Q: What does rev-vdW-DF2 give for sulfur (S) in No. 23?
A: The unit cell volume (16 atoms) is 426.2 Å³.

Task: estimate the DFT-PBE result for Al1 In5 P2 Sb4 in No. 156.
Answer: conventional cell volume (12 atoms) 382.5 Å³

Q: What does DFT (r2SCAN) give for reidite (ZrSiO4) in I41/a?
A: The unit cell volume (24 atoms) is 236.6 Å³ and the volume per atom is 9.860 Å³.

Task: estimate the DFT (r2SCAN) result for Fe1 Ni1 Si2 in No. 146.
Answer: volume of the conventional unit cell (hexagonal axes) 517.9 Å³ and number of atoms in the cell 48

Q: What does SevenNet-l3i5 (machine-learned potential) give for Ga2Al2AsP3 in Fmm2?
A: The unit cell volume (32 atoms) is 685.8 Å³.

Q: What does r2SCAN+SOC give for Al4 As1 Ga1 P4 in No. 160?
A: The unit cell volume (hexagonal axes) is 628.4 Å³ and the number of atoms in the cell is 30.

Task: estimate the vdW-DF-cx result for Cr1 Se4 Te1 in No. 10.
Answer: cell volume (Z = 1) 136.9 Å³

Task: estimate the Stillinger-Weber (force field) result for Hg4S2SeTe in P3m1.
Answer: unit cell volume 221.8 Å³ and number of atoms in the cell 8